1. Hf3VMoC5 (Cm): GGA-PBEsol volume of the unit cell (20 atoms) 221.5 Å³
2. HfPt2O6 (P-31m): PET-OMat-S (machine-learned potential) volume of the unit cell (9 atoms) 104.6 Å³
3. Ga2AlP2As (P3m1): PET-MAD-S 1.6 (machine-learned potential) volume of the unit cell (Z = 1) 127.0 Å³, volume per atom 21.17 Å³
4. Hg<sub>4</sub>S<sub>3</sub>Te (I-42m, No. 121): r²SCAN volume of the unit cell 905.5 Å³, number of formula units Z 4, volume per atom 28.30 Å³